BiRhS in P213 by the Bethe-Salpeter equation for an X-ray absorption spectrum (on r²SCAN's bands) → cross-section at the first peak of the S K edge by the Bethe-Salpeter equation 0.26 Mb